First-principles data

Li (space group Im-3m)
functional: GGA-PBE
cell volume (2 atoms): 40.60 Å³

FeB-type LaSi (space group Pnma)
functional: r²SCAN
conventional cell volume (Z = 4): 207.2 Å³

orthorhombic HfZrAu3In3 (space group Fmm2)
functional: r²SCAN
conventional cell volume (64 atoms): 1274 Å³

monoclinic ZrSnSiO6 (space group C2/m)
functional: r²SCAN+rVV10
unit cell volume (144 atoms): 1613 Å³

hexagonal diamond Si (space group P63/mmc)
functional: PET-OMAD-S (machine-learned potential)
unit cell volume (4 atoms): 80.12 Å³
volume per atom: 20.03 Å³

orthorhombic Sr2Ag3Al5 (space group Ibam)
functional: r²SCAN
unit-cell volume: 877.2 Å³
number of formula units Z: 4

trigonal BiGaWO6 (space group P312)
functional: SCAN+rVV10
unit cell volume: 113.5 Å³
number of atoms in the cell: 9

monoclinic Rb2KNpF6 (space group P2_1/c)
functional: r²SCAN+U
unit-cell volume (Z = 2): 420.4 Å³

zinc-blende AlP (space group F-43m)
functional: MS2
volume of the unit cell (Z = 4): 164.2 Å³

hexagonal SrInSn (space group P6_3mc)
functional: PET-OMat-S (machine-learned potential)
volume of the unit cell: 185.8 Å³
number of formula units Z: 2

monoclinic W3MoSe5Te3 (space group Pm)
functional: PBE+D3(BJ)
unit cell volume (12 atoms): 257.5 Å³

trigonal Mg3HgS2Te2 (space group P3m1)
functional: OFR2
unit cell volume: 221.7 Å³
number of atoms in the cell: 8

tetragonal HfSnS4 (space group P-42_1m)
functional: SevenNet-l3i5 (machine-learned potential)
unit-cell volume (12 atoms): 279.8 Å³

hexagonal MoCrB4 (space group P6_3mc)
functional: r²SCAN
unit cell volume (Z = 2): 101.5 Å³
volume per atom: 8.460 Å³

RbFeMo2O8 (space group P-3m1)
functional: r²SCAN+U
conventional cell volume: 210.8 Å³
number of atoms in the cell: 12

rhombohedral PbLaMgOsO6 (space group R3)
functional: r²SCAN
cell volume V (hexagonal axes): 374.7 Å³
number of atoms in the cell: 30

monoclinic Rb2SnF2Cl4 (space group C2/m)
functional: HSE
unit cell volume: 513.2 Å³
number of formula units Z: 2

TiVC (space group I41md)
functional: GGA-PBEsol
unit cell volume: 280.3 Å³
number of formula units Z: 8
volume per atom: 11.68 Å³

monoclinic Sr5Mg4NiMn6Pt4O30 (space group C2/m)
functional: r²SCAN
cell volume V (100 atoms): 1324 Å³
volume per atom: 13.24 Å³

Te (space group P3121)
functional: r²SCAN+D4
cell volume (3 atoms): 103.8 Å³

tetragonal Pt2GeSi (space group P4/mmm)
functional: GGA-PBE
volume of the unit cell: 63.36 Å³
number of formula units Z: 1
volume per atom: 15.84 Å³

ZrTiO4 (space group I-4m2)
functional: MACE-MPA-0 (machine-learned potential)
volume of the conventional unit cell: 161.0 Å³
number of atoms in the cell: 12
volume per atom: 13.41 Å³

tetragonal Al5PAs2Sb2 (space group I-4m2)
functional: r²SCAN
conventional cell volume: 497.1 Å³
number of formula units Z: 2

orthorhombic NbRh5 (space group Cmmm)
functional: r²SCAN
volume of the unit cell: 171.1 Å³
number of atoms in the cell: 12
volume per atom: 14.26 Å³

HfTiZn4 (space group Pmmm)
functional: HSE03
cell volume: 97.09 Å³
number of formula units Z: 1

tetragonal Nb4Ir (space group I4/m)
functional: DFT-LDA
cell volume (10 atoms): 166.6 Å³

hexagonal caesium manganese bromide (space group P6_3/mmc)
functional: r²SCAN+U+rVV10
cell volume (Z = 2): 321.1 Å³

V2Pt (space group P63/mmc)
functional: GGA-PBE
unit-cell volume: 87.24 Å³
number of formula units Z: 2
volume per atom: 14.54 Å³

trigonal Pb2Si4CGe5 (space group P3m1)
functional: GGA-PBE
unit cell volume: 269.8 Å³
number of atoms in the cell: 12
volume per atom: 22.48 Å³

SnGe (space group F-43m)
functional: DFT-LDA
volume of the conventional unit cell (8 atoms): 221.1 Å³

RaCo2F6 (space group P-31m)
functional: r²SCAN+U
cell volume V (9 atoms): 147.5 Å³

orthorhombic Ta3Mo5 (space group Imm2)
functional: HSE12s
cell volume (16 atoms): 259.4 Å³
volume per atom: 16.22 Å³